| Formula | Space group | Method | Result |
|---|---|---|---|
| (NH4)2VOF4·H2O | P2_1/c | r2SCAN+U+rVV10 | m(V) 0.73 μ_B |
| KY(TeO3)2 | Pnma | PBE0 | ΔEf -1.9 eV atom⁻¹ |